Calculated properties

According to evGW0@r²SCAN, CdMg3SeTe3 (Amm2) has a calculated bandgap energy of 2.89 eV.